Formula & Symmetry & Method & Strongest infrared line [cm-1] & Strongest infrared line's intensity [km/mol] & Total infrared intensity [km/mol] & Highest polar longitudinal frequency [cm-1] & expt. \\
\hline
C8H7O9Tb & P-1, No. 2 & r²SCAN+rVV10 and r²SCAN & 2356 & 4318 & 17929 & 3527 & - \\
Ba2Sb2Zn & Ibam, No. 72 & r²SCAN+rVV10 and r²SCAN & 138 & 238 & 1009 & 166 & - \\
AgGaGeO4 & I-4, No. 82 & DFT-r2SCAN & 790 & 1117 & 3675 & 850 & - \\
IrS4Sb & C2/m, No. 12 & r²SCAN+rVV10 and r²SCAN & 253 & 376 & 1001 & 365 & - \\
Ba2BiNbO6 & R-3 & DFT-r2SCAN & 52 & 6275 & 18463 & 646 & - \\
CaP2Sr & P-62m, No. 189 & r²SCAN+rVV10 and r²SCAN & 240 & 381 & 1286 & 307 & - \\
silicon pyrophosphate & P6_3/m, No. 176 & DFT-r2SCAN & 1144 & 3455 & 9856 & 1292 & - \\
BiGaPt2Zr2 & I-42d, No. 122 & DFT-r2SCAN & 155 & 223 & 938 & 232 & - \\
molybdenum oxytetrafluoride & P2_1/c, No. 14 & r²SCAN+rVV10 and r²SCAN & 697 & 310 & 1767 & 1092 & - \\
Mn2O7PV & Cm, No. 8 & r²SCAN+U and HSE06 & 823 & 1646 & 10408 & 1131 & - \\
AlCuSTe & I2_12_12_1, No. 24 & DFT-r2SCAN & 369 & 338 & 1203 & 420 & - \\
cubic perovskite strontium metasilicate & - & DFT-r2SCAN & 342 & 4162 & 5174 & 783 & - \\
SmMnSbO & P4/nmm & r²SCAN and PBEsol+U & 327 & 1469 & 2821 & 502 & - \\
low-temperature 2H-barium manganite & - & r²SCAN+U and HSE06 & 386 & 1733 & 3762 & 689 & - \\
α-lanthanum sulfide & - & r²SCAN+rVV10 and r²SCAN & 203 & 580 & 2846 & 318 & - \\
AlS3Y & Pnma, No. 62 & DFT-r2SCAN & 251 & 705 & 3555 & 421 & - \\
double perovskite CaO6Sr2Te & - & DFT-r2SCAN & 636 & 759 & 6481 & 735 & - \\
NbO(PO4) & Pna21 & DFT-r2SCAN & 970 & 2477 & 15479 & 1234 & - \\
delafossite AgO2Yb & - & r²SCAN and HSE06 & 319 & 1360 & 2094 & 635 & - \\
cubic spinel zinc germanate & - & DFT-r2SCAN & 635 & 2110 & 4416 & 753 & - \\
Cu2MgSiTe3S & Cm & r²SCAN+rVV10 and r²SCAN & 434 & 507 & 1856 & 452 & - \\
zinc sulfide & P3m1, No. 156 & DFT-r2SCAN & 273 & 337 & 536 & 343 & ZnS (zincblende, F-43m): zone-centre LO phonon 351 cm⁻¹ (Raman) \\
BaCaSi & Pnma & DFT-r2SCAN & 198 & 582 & 2228 & 254 & - \\
Pr2S5Th & Pnma, No. 62 & DFT-r2SCAN & 171 & 1006 & 4432 & 342 & - \\